Task: estimate the vdW-DF2 result for B19 TiPd (Pmma).
Answer: conventional cell volume 67.44 Å³ and number of formula units Z 2

Q: What does r2SCANh give for CuFeSc<sub>2</sub>O<sub>5</sub> (P-6m2, no. 187)?
A: The conventional cell volume (Z = 1) is 107.2 Å³ and the volume per atom is 11.91 Å³.

Task: estimate the PBEsol result for B2 LiMg (Pm-3m).
Answer: cell volume V 39.71 Å³ and number of formula units Z 1

Task: estimate the r²SCAN result for Pb<sub>3</sub>Se<sub>2</sub>Te (P-3m1, no. 164).
Answer: unit cell volume 187.1 Å³ and number of atoms in the cell 6

Task: estimate the PBEsol result for MnNiSe<sub>3</sub> (R-3, no. 148) (remark: not the ground state).
Answer: volume of the unit cell (hexagonal axes) 509.6 Å³ and number of formula units Z 6

Task: estimate the r²SCAN result for PdCu<sub>3</sub>Sb<sub>2</sub> (P4mm, no. 99).
Answer: volume of the unit cell (6 atoms) 99.54 Å³

Q: What does PBEsol give for MnFe3 (Pmm2)?
A: The volume of the unit cell (Z = 1) is 39.66 Å³.

Task: estimate the PBE result for CuAuTe (Cmcm, no. 63).
Answer: volume of the unit cell 287.2 Å³ and number of atoms in the cell 12

Task: estimate the r²SCAN result for Sr2Pt4InAs3 (P-4m2).
Answer: volume of the conventional unit cell (Z = 1) 206.7 Å³ and volume per atom 20.67 Å³

Task: estimate the PBEsol result for lutetium oxybromide (LuOBr) (P4/nmm, no. 129).
Answer: volume of the unit cell 116.7 Å³ and number of formula units Z 2

Q: What does PBE give for Na2Nb2O3Se3 (R3)?
A: The volume of the unit cell (hexagonal axes, 30 atoms) is 558.3 Å³.

Task: estimate the PBEsol result for Mn<sub>2</sub>Ir<sub>5</sub>Rh<sub>5</sub> (Pmmm, no. 47).
Answer: unit-cell volume 161.7 Å³, number of atoms in the cell 12 and volume per atom 13.47 Å³